Simulation summary

We ran r2SCAN meta-GGA on Os<sub>3</sub>P<sub>2</sub>Th (space group #191) and found that its lattice mismatch strain on AlN(0001) (best symmetry-preserving match) is 3.7 %, its minimal coincident interface area (MCIA) with AlN(0001) at 2% tolerance is 109 Å² and its ε<sub>misfit</sub> on AlN(0001) (best simple lattice match) is 3.7 %.